First-principles data

## Ti2Mn3Fe (space group P63/mmc)
r2SCAN results
titanium electric field gradient (V_zz): -0.55 ×10²¹ V/m²
Ti-site field-gradient asymmetry parameter: 0.30
abs(C_Q) for Ti: 3.30 MHz
highest NQR transition frequency for Ti: 0.700 MHz
manganese electric field gradient (V_zz): -2.12 ×10²¹ V/m²
Mn-site field-gradient asymmetry parameter: 0.50

## hexagonal SnAuEr (space group P63mc)
r2SCAN results
tin electric field gradient (V_zz): 9.38 ×10²¹ V/m²
Sn-site field-gradient asymmetry parameter: 0.00

## monoclinic Al2La2Ge2C (space group C2/m)
r2SCAN results
lanthanum electric field gradient (V_zz): 9.27 ×10²¹ V/m²
La-site field-gradient asymmetry parameter: 0.87
abs(C_Q) for La: 46.2 MHz
highest NQR transition frequency for La: 9.10 MHz
aluminum electric field gradient (V_zz): -2.53 ×10²¹ V/m²
Al-site field-gradient asymmetry parameter: 0.62

## monoclinic C12H14AgF6N6P (space group C2/c)
r2SCAN+rVV10 results
silver electric field gradient (V_zz): -24.2 ×10²¹ V/m²
Ag-site field-gradient asymmetry parameter: 0.27
phosphorus electric field gradient (V_zz): 0.48 ×10²¹ V/m²
P-site field-gradient asymmetry parameter: 0.46